At the MN15 level, orthorhombic MgSiN2 in Pna21 (at 6 GPa) shows an onset energy of strong light absorption (abs. coeff. 10/μm) of 8.556 eV, a reflectance R at λ = 589 nm of 9.025 %, an index of refraction at 589 nm of 1.859, an optical constant k at λ = 589 nm of 0.000, an index of refraction at 193 nm of 2.083 and an optical constant k at λ = 193 nm of 0.000.

According to DFT (r2SCAN), tetragonal Ag4 S4 Te1 in No. 87 has a modulus of rigidity (G) of 5.5 GPa, a Young's modulus of elasticity of 16.0 GPa, a Poisson ratio (ν) of 0.45, a ρ of 5.34 g/cc, a bulk modulus of 52.6 GPa and a universal anisotropy index A^U of 9.8.

At the DFT (r2SCAN) level, monoclinic Ga3 In1 Sb4 in No. 8 (remark: without LO-TO splitting) shows a highest optical phonon frequency at Γ of 217 cm^-1.

According to DFT (r2SCAN), monoclinic La1 N4 Ta5 in No. 12 has an atomic volume of 14.9 Å³ per atom.

At the DFT (r2SCAN) level, monoclinic Ir1 La2 Si1 in No. 11 shows a Si 3p orbital occupancy per atom of 2.9 and a normalized first moment of the occupied Si 3p projected density of states about EF of -2.63 eV.

At the DFT (r2SCAN) level, ZrTi2Ni9 in R-3m shows an imaginary part of the dielectric constant due to interband transitions at 0.5 eV of 14, an imaginary part of the dielectric constant due to interband transitions at 0.75 eV of 28, an imaginary part of the dielectric constant due to interband transitions at 1 eV of 39, an imaginary part of the dielectric constant due to interband transitions at 1.25 eV of 51, an imaginary part of the dielectric constant due to interband transitions at 1.5 eV of 46 and an imaginary part of the dielectric constant due to interband transitions at 2 eV of 43.

At the r2SCAN+rVV10 level, Tl2(SH)Cl in P21/m shows an electric field gradient (EFG) Vzz at hydrogen nuclei of 2.22 ×10²¹ V/m², an electric field gradient asymmetry η at the hydrogen nucleus of 0.01, an absolute value of the nuclear quadrupole coupling constant of hydrogen of 0.153 MHz, a highest zero-field quadrupole resonance frequency of the H nuclei of 0.115 MHz, an electric field gradient (EFG) Vzz at sulfur nuclei of 15.9 ×10²¹ V/m² and an electric field gradient asymmetry η at the sulfur nucleus of 0.03.

According to r2SCAN with HSE06 band edges, chromium at the antimony position in triclinic Bi3 O7 Sb1 in No. 2 (position 1a, x/a = 0, y/b = 0, z/c = 0) has a (1+/0) donor level above the valence band of 0.82 eV, a (1+/0) donor level below the conduction band of 2.71 eV, a (0/1-) acceptor level above the valence band of 1.39 eV, a (0/1-) acceptor level below the conduction band of 2.14 eV, a (1-/2-) double acceptor level above the valence band of 1.71 eV and a (1-/2-) double acceptor level below the conduction band of 1.81 eV.

At the DFT (r2SCAN) level, monoclinic magnesium metagermanate (MgGeO3) in No. 12 shows a modulus of rigidity (G) of 80 GPa and a Young's modulus of elasticity of 197 GPa.

According to HSE06+SOC, electrons in Au4SnP10 in R3m has an absolute Seebeck coefficient S(T = 300 K) at doping level N = 1e+18 cm⁻³ of 1 μV K⁻¹, an absolute Seebeck coefficient S(T = 300 K) at doping level N = 1e+19 cm⁻³ of -3 μV K⁻¹ and an absolute Seebeck coefficient S(T = 300 K) at doping level N = 1e+20 cm⁻³ of -26 μV K⁻¹.

According to DFT (r2SCAN), tetragonal As1 F5 Fr2 O1 in No. 107 (uniaxial [110] strain of -2.4%, laterally clamped) (remark: doubtful) has a harmonic average of the effective mass of holes over crystal directions of 2.607 m₀.

At the r2SCAN+U level, Ba2NiFe10Sn2O22 in P-3m1 shows an rms vibrational amplitude of barium along a single axis at T = 0 K of 0.038 Å, an rms vibrational amplitude of nickel along a single axis at T = 0 K of 0.038 Å, an rms vibrational amplitude of iron along a single axis at T = 0 K of 0.038 Å, an rms vibrational amplitude of tin along a single axis at T = 0 K of 0.030 Å and an rms vibrational amplitude of oxygen along a single axis at T = 0 K of 0.055 Å.

At the DFT (r2SCAN) level, monoclinic K2 O4 Pb1 Sr1 in No. 10 shows an electron effective mass in a direction tilted 11 degrees from the a axis of 0.35 m₀, a b-axis electron effective mass of 0.38 m₀ and an electron effective mass me* at 11° from the (001) normal of 0.49 m₀.

According to PBEsol+U, cubic Ir4 Sr1 Y1 in No. 216 has a calculated bandgap energy of 0.00 eV.

According to HSE06+D3(BJ), monoclinic Cl4 Na1 O1 Sb1 in No. 12 has an average electron effective mass of 0.48 m₀.

According to DFT (r2SCAN), a ZrGa2/AlGaSb2(110) Schottky contact has a specific interface energy γi of 1.00 J/m².

At the r2SCAN+rVV10 level, monoclinic Ba1 S3 Sn2 in No. 11 shows a S a-axis RMS displacement at 298 K of 0.111 Å, a √⟨u_b²⟩ of S at 298 K of 0.124 Å and a √⟨u_c²⟩ of S at 298 K of 0.114 Å.

At the DFT (r2SCAN) level, orthorhombic As1 Ca2 Pd8 in No. 38 shows a modulus of rigidity (G) of 37.4 GPa, a Young's modulus of elasticity of 101 GPa, a Poisson ratio (ν) of 0.35, a ρ of 8.27 g/cc, a bulk modulus of 116 GPa and a universal anisotropy index A^U of 0.26.

At the r2SCAN+SOC level, tetragonal Ge2 Mn1 Zr1 in No. 129 shows a MAE per unit volume of 0.78 MJ/m³ and a magnetocrystalline anisotropy (MCA) of 0.34 meV per magnetic atom.

According to HSE06+SOC, free holes in gamma-triphosphorus pentanitride has an absolute Seebeck coefficient S(T = 900 K) at doping level N = 1e+18 cm⁻³ of 767 μV K⁻¹, an absolute Seebeck coefficient S(T = 900 K) at doping level N = 1e+19 cm⁻³ of 569 μV K⁻¹, an absolute Seebeck coefficient S(T = 900 K) at doping level N = 1e+20 cm⁻³ of 371 μV K⁻¹ and an absolute Seebeck coefficient S(T = 900 K) at doping level N = 1e+21 cm⁻³ of 178 μV K⁻¹.

At the DFT (r2SCAN) level, inverse Heusler Fe2CoSi in F-43m shows a tensile strain at maximum stress of 18 % and a σ_ideal for tension along a cube edge of 12.31 GPa.

According to DFT (r2SCAN), a film of In3V on amorphous SiO2 (remark: a learned potential made the glass) has a metal gate effective work function of 4.11 eV, a workfunction of the detached gate metal of 4.13 eV and an unrelaxed work of separation of 0.066 J/m².

At the PET-OMat-S (machine-learned potential) level, tetragonal Al1 Mg1 Zr8 in No. 83 shows a lowest ω_opt(Γ) (< 0 if imaginary) of 79.27 cm^-1.

According to DFT (r2SCAN), triclinic O3 Ta1 Zn1 in No. 2 has a calculated bandgap energy of 2.10 eV.